DFT results

r2SCAN predicts that PbSbAsO6 [P312] has a conventional cell volume of 123.6 Å³, a number of atoms in the cell of 9 and a volume per atom of 13.73 Å³.